First-principles data

## palladium (Pd) (Fd-3m)
PET-OMat-S (machine-learned potential) results
cell volume V: 388.3 Å³
number of atoms in the cell: 24

## tin(IV) fluoride (SnF4) (C2/c)
LDA results
volume of the conventional unit cell: 215.6 Å³
number of atoms in the cell: 20

## Mg4Zn3HgAs4 (P1)
PBE0 results
volume of the conventional unit cell (12 atoms): 256.6 Å³

## BaMgPb (P4/nmm)
r2SCAN results
cell volume (6 atoms): 204.5 Å³